r2SCAN predicts that yttrium molybdate in No. 15 (temperature: 300) has a c-axis phonon thermal conductivity κ$_{ph}$ at T = 300 K (Boltzmann transport equation, r²SCAN meta-GGA) of 1.37 W/mK.

r2SCAN predicts that Cu4SnP10 in R3m (temperature: 300) has a c-axis phonon thermal conductivity κ$_{ph}$ at T = 300 K (Boltzmann transport equation, r²SCAN meta-GGA) of 2.59 W/mK.

r2SCAN+D4 gives Al1 Ge1 Se3 in No. 148 (temperature: 300) a c-axis phonon thermal conductivity κ$_{ph}$ at T = 300 K (Boltzmann transport equation, r²SCAN meta-GGA) of 1.53 W/mK.

r2SCAN+rVV10 gives Ag1 Cu1 Si1 Te3 in No. 9 (temperature: 300) a c-axis phonon thermal conductivity κ$_{ph}$ at T = 300 K (Boltzmann transport equation, r²SCAN meta-GGA) of 1.69 W/mK.